When gallium phosphide (GaP) in R-3m, no. 166 is calculated with r2SCAN meta-GGA, the conventional cell volume (hexagonal axes, Z = 6) is 244.1 Å³ and the volume per atom is 20.34 Å³.
We ran r2SCAN meta-GGA on Y3NTe3 in P21/c and found that its conventional cell volume is 799.4 Å³, its number of formula units Z is 4 and its volume per atom is 28.55 Å³.
When sodium phosphide (Na3P) in P63/mmc, no. 194 is calculated with HSE06+D3, the conventional cell volume (8 atoms) is 169.0 Å³.
When K2ZnSbCl in P63/mmc is calculated with HSE06 hybrid DFT, the conventional cell volume (10 atoms) is 319.4 Å³.
When La3CuSiSe7 in P63 is calculated with r2SCAN+D3(BJ), the conventional cell volume (Z = 2) is 604.4 Å³ and the volume per atom is 25.18 Å³.
We ran r2SCAN meta-GGA on Sr3NbO6 in P21/c, no. 14 and found that its conventional cell volume is 304.8 Å³ and its number of atoms in the cell is 20.
When omeiite (OsAs2) in Pnnm, no. 58 is calculated with GGA-PBE, the conventional cell volume is 104.8 Å³ and the number of atoms in the cell is 6.
When Mn2SbTe in P-6m2, no. 187 is calculated with r2SCAN meta-GGA, the conventional cell volume is 93.60 Å³ and the number of formula units Z is 1.
When Na3Y(CO3)3 in Ama2, no. 40 is calculated with HSE06 hybrid DFT, the conventional cell volume is 762.2 Å³ and the number of formula units Z is 4.
We ran r2SCAN meta-GGA on Li2AgBiBr6 in R3, no. 146 and found that its conventional cell volume (hexagonal axes, 30 atoms) is 827.0 Å³.
We ran r2SCAN+SOC on Ti2Ru in P4/mmm, no. 123 and found that its conventional cell volume is 91.78 Å³ and its number of formula units Z is 2.
We ran PET-OMAD-S (machine-learned potential) on Pb4STe2Se in C2/m, no. 12 and found that its conventional cell volume is 482.0 Å³ and its number of formula units Z is 2.
When Pb4SnSe3Te2 in I4mm is calculated with MACE-MPA-0 (machine-learned potential), the conventional cell volume is 638.9 Å³, the number of atoms in the cell is 20 and the volume per atom is 31.94 Å³.
When NiAs-type NiTe in P63/mmc is calculated with SevenNet-0 (machine-learned potential), the conventional cell volume (4 atoms) is 73.94 Å³.
When Cu5Sn in C2/m, no. 12 is calculated with r2SCAN meta-GGA, the conventional cell volume is 157.8 Å³ and the number of atoms in the cell is 12.
When platinum (Pt) is calculated with optB88-vdW, the conventional cell volume is 63.13 Å³, the number of atoms in the cell is 4 and the volume per atom is 15.78 Å³.
We ran r2SCAN meta-GGA on LiZr2Rh3 in P-3m1, no. 164 and found that its conventional cell volume is 96.42 Å³ and its number of atoms in the cell is 6.
When CaIr2Al7 in I4/mmm, no. 139 is calculated with r2SCAN meta-GGA, the conventional cell volume is 356.9 Å³ and the number of formula units Z is 2.
When C12H14N2O3 in P-1 is calculated with r2SCAN+rVV10, the conventional cell volume is 522.7 Å³ and the number of formula units Z is 2.
When ScHfMo4 in F-43m, no. 216 is calculated with PET-OMat-S (machine-learned potential), the conventional cell volume is 434.8 Å³ and the number of formula units Z is 4.
When thallium fluoride (TlF) in Cmcm, no. 63 is calculated with GGA-PBE, the conventional cell volume is 254.6 Å³ and the number of formula units Z is 4.
When RuNiSi2 in P21, no. 4 is calculated with GGA-PBEsol, the conventional cell volume (Z = 2) is 95.68 Å³.
When YScSn in P4/nmm is calculated with GGA-PBEsol, the conventional cell volume (Z = 2) is 153.4 Å³.
When W7Mo in P-4m2 is calculated with EAM (force field), the conventional cell volume is 132.9 Å³, the number of formula units Z is 1 and the volume per atom is 16.61 Å³.
We ran r2SCAN meta-GGA on TiMo5Pt2 in P-4m2, no. 115 and found that its conventional cell volume (Z = 1) is 124.2 Å³ and its volume per atom is 15.53 Å³.
When Pd4Al in P213, no. 198 is calculated with r2SCAN meta-GGA, the conventional cell volume is 294.2 Å³, the number of formula units Z is 4 and the volume per atom is 14.71 Å³.
When P3Cl14Br in I4/m, no. 87 is calculated with r2SCAN meta-GGA, the conventional cell volume (36 atoms) is 950.3 Å³.
When V5ReSi2 in P-4m2, no. 115 is calculated with r2SCAN meta-GGA, the conventional cell volume is 102.9 Å³, the number of atoms in the cell is 8 and the volume per atom is 12.86 Å³.
We ran DFT-LDA on B2 CdAu in Pm-3m, no. 221 and found that its conventional cell volume is 35.59 Å³ and its number of formula units Z is 1.
When lithium zirconium nitride (Li2ZrN2) in P-3m1, no. 164 is calculated with HSE06 hybrid DFT, the conventional cell volume (Z = 1) is 50.00 Å³ and the volume per atom is 10.00 Å³.
We ran r2SCAN+rVV10 on Ca3SnTe4 in Cmmm, no. 65 and found that its conventional cell volume (Z = 2) is 515.4 Å³.
We ran r2SCAN-L on V3W2 in I4/mmm, no. 139 and found that its conventional cell volume (10 atoms) is 143.7 Å³.